| Compound | Symmetry | Method | Result |
|---|---|---|---|
| ScTiN2 | P4/mmm | PBEsol+DMFT | Sommerfeld parameter γ 3.164 mJ/(mol K²) |
| MnAu3 | I4/mmm | r2SCAN meta-GGA | ΔE_hull 20 meV/atom; cohesive energy 3.59 eV/atom; density of states at the Fermi energy 0.26 per eV per atom; unrenormalised electronic heat capacity coefficient 2.48 mJ/(mol K²); calculated density 15.79 g/cm³; E_form (SOC) -0.230 eV/atom |
| Sr2IrRuFe2Si4 | C222 | PBEsol+DMFT | Sommerfeld parameter γ 38.16 mJ/(mol K²) |
| Lu2GeO5 | P2_1/c | r2SCAN meta-GGA | isochoric heat capacity C_V at T = 50 K 28.0 J/(mol K); isochoric heat capacity C_V at T = 100 K 69.6 J/(mol K); isochoric heat capacity C_V at T = 200 K 124.0 J/(mol K); isochoric heat capacity C_V at T = 298 K 152.8 J/(mol K); isochoric heat capacity C_V at T = 600 K 184.0 J/(mol K); isochoric heat capacity C_V at T = 1000 K 193.6 J/(mol K) |